Calculated properties

According to r²SCAN+rVV10, In3Sn(PF6)3Cl2 in P1 has a ΔEf of -2.47 eV/atom.
At the r²SCAN + spin-orbit coupling level, hole transport in CaIn2O4 in Fd-3m shows a thermoelectric power (TEP) at 300 K with doping of 1e+18 per cubic centimetre of 811 μV/K, a thermoelectric power (TEP) at 300 K with doping of 1e+19 per cubic centimetre of 612 μV/K, a thermoelectric power (TEP) at 300 K with doping of 1e+20 per cubic centimetre of 416 μV/K and a thermoelectric power (TEP) at 300 K with doping of 1e+21 per cubic centimetre of 226 μV/K.
According to DFT (PBEsol), Hf2SnPbO8 in C2 has an arithmetic mean of the Voigt and Reuss shear moduli of 38.15 GPa, a Young's modulus (Voigt–Reuss–Hill average) of 107.3 GPa, a frequency of the highest optical mode at Γ in the computed cell of 681.2 cm⁻¹, an E_mix (ref. HfSnO4 and HfPbO4, both C2/c) of 6.787 meV/atom, a Hill-averaged Poisson ratio of 0.406 and a longitudinal acoustic velocity (polycrystalline average) of 4.991 km s⁻¹.
According to DFT (r2SCAN), CaRhPd in Imma has a G-modulus of 50.6 GPa, a modulus of elasticity of 133 GPa, a lateral contraction ratio ν of 0.31, a volumetric mass density of 7.62 g/cm3, a bulk modulus of 119 GPa and a universal anisotropy of 0.41.
According to DFT (r2SCAN), a neutral vacant P site (Va(P)) in BeGeP2 in I-42d (P-rich) has an energy of formation of 2.75 eV.
At the DFT (r2SCAN) level, W4GeSi5 in Pmma shows a volumetric mass density of 11.34 g/cm3, an E_compound − E_competing phases of 32 meV/atom, a cohesive energy Ec of 6.11 eV/atom and a DOS at the Fermi level of 0.12 per eV per atom.
At the SCAN+rVV10 level, a neutral vacant Nb site (Va(Nb)) (site 2 of 4) in Nb4VC2N3 in Amm2 (50-atom cell) shows an electronic density of states near the Fermi level (within about 0.4 eV) of 0.502 states/eV per atom.
According to DFT (r2SCAN), the (0 1 0) Mn3Fe surface in Pmmm has a surface energy of 1.84 J/m2.